Calculated properties

With PBEsol, we obtain for MnIr5Al4 [P4/mmm] a cell volume of 134.4 Å³ and a number of atoms in the cell of 10.

With HSE06, we obtain for rhombohedral Li2TaNbO6 [R3, No. 146] a cell volume (hexagonal axes) of 315.3 Å³ and a number of formula units Z of 3.

With HSE06, we obtain for CoNi2Pt3Al6 [Pm] a cell volume of 156.4 Å³ and a number of formula units Z of 1.

With PBEsol, we obtain for rhombohedral Hf2InO [R3m, No. 160] a cell volume (hexagonal axes) of 197.2 Å³, a number of atoms in the cell of 12 and a volume per atom of 16.44 Å³.

With r2SCAN, we obtain for orthorhombic Al5Bi2AsSe3 [Pmm2, No. 25] a cell volume (11 atoms) of 310.1 Å³ and a volume per atom of 28.19 Å³.

Calculations on WVSe4 [Cmm2] with r2SCAN+rVV10 yield a cell volume of 247.5 Å³ and a number of formula units Z of 2.

Calculations on rhombohedral ScBiSbInO6 [R3, No. 146] with PBEsol yield a cell volume (hexagonal axes) of 425.1 Å³ and a number of formula units Z of 3.

With HSE12s, we obtain for Mo2SnN [P63/mmc] a cell volume of 116.4 Å³, a number of formula units Z of 2 and a volume per atom of 14.55 Å³.

Calculations on orthorhombic WMoGe2Si2 [Amm2, No. 38] with PET-OMAD-S (machine-learned potential) yield a cell volume of 169.1 Å³, a number of formula units Z of 2 and a volume per atom of 14.09 Å³.

Calculations on chalcopyrite CdGeAs2 [I-42d] with PBE0 yield a cell volume (16 atoms) of 404.0 Å³.

With rVV10, we obtain for monoclinic Mo4SSe4Te3 [Pm, No. 6] a cell volume of 275.8 Å³ and a number of formula units Z of 1.

Calculations on cubic TiCu2 [Fd-3m, No. 227] with SevenNet-l3i5 (machine-learned potential) yield a cell volume of 324.4 Å³ and a number of formula units Z of 8.